{"formula": "Ta₄Mo₃", "sg": "P6/mmm", "xc": "DFT (PBEsol)", "bulk modulus [GPa]": 232}
{"formula": "C₆H₈ClNO₂", "sg": "P2₁/c", "xc": "r2SCAN+rVV10", "mean Bader basin volume (C) [Å³]": 9.5, "mean Bader basin volume (H) [Å³]": 4.5, "mean Bader basin volume (O) [Å³]": 16.0, "mean Bader basin volume (N) [Å³]": 13.0, "mean Bader basin volume (Cl) [Å³]": 34.4}
{"formula": "HfZrS₂Se₂", "sg": "C2/m", "case": "isolated sheet, 1 layer", "xc": "r2SCAN+rVV10", "cleavage energy [J/m²]": 0.3}
{"formula": "ScPt6Sn", "sg": "P4/mmm", "xc": "DFT (r2SCAN)", "elastic constant (C11) [GPa]": 302, "elastic constant (C12) [GPa]": 179, "elastic constant (C13) [GPa]": 179, "elastic constant (C33) [GPa]": 295, "elastic constant (C44) [GPa]": 90.8, "elastic constant (C66) [GPa]": 101}